{"compound": "Y2Mg3Pt4", "space_group": "P21/c", "method": "r²SCAN", "mean Bader basin volume (Y) [Å³]": 14.9, "mean Bader basin volume (Mg) [Å³]": 5.9, "mean Bader basin volume (Pt) [Å³]": 32.0}